We ran r2SCAN+rVV10 on hexagonal La₂IBr in P-6m2, #187 and found that its unit cell volume is 121.7 Å³ and its number of formula units Z is 1. When AgBiO2 in R-3m is calculated with vdW-DF-cx, the unit cell volume (hexagonal axes, Z = 3) is 224.8 Å³. When tetragonal ordered PbS₀.₅Se₀.₅ in P4/mmm, #123 is calculated with BLYP, the unit cell volume (4 atoms) is 124.1 Å³. When PdTe7O15 in P1 is calculated with HSE06+D3, the unit cell volume (Z = 1) is 345.5 Å³.